Simulation summary

| Compound | Space group | Method | Result |
|---|---|---|---|
| In5PAs4 | I-4 | GGA-PBEsol | conventional cell volume (20 atoms) 552.1 Å³ |
| monoclinic Ba<sub>2</sub>NHI<sub>2</sub> | #14 | r²SCAN+rVV10 | conventional cell volume (Z = 4) 760.6 Å³; volume per atom 31.69 Å³ |
| orthorhombic Mn<sub>2</sub>ScC<sub>2</sub> | #70 | HSE | conventional cell volume (Z = 8) 415.5 Å³ |
| monoclinic Zn<sub>4</sub>Au<sub>4</sub>InMgBa<sub>2</sub> | #12 | r²SCAN+rVV10 | conventional cell volume (24 atoms) 537.2 Å³ |
| orthorhombic Cd<sub>3</sub>Ba<sub>4</sub>Li<sub>2</sub>P<sub>6</sub> | #63 | r²SCAN | conventional cell volume 1513 Å³; number of formula units Z 4 |
| tetragonal VYS<sub>4</sub> | #141 | PET-OMAD-S (machine-learned potential) | conventional cell volume (24 atoms) 560.6 Å³ |
| monoclinic TiMn<sub>2</sub>Se<sub>4</sub> | #8 | r²SCAN | conventional cell volume (14 atoms) 295.3 Å³ |
| CaSn2N2 | P-3m1 | HSE | conventional cell volume 90.30 Å³; number of atoms in the cell 5 |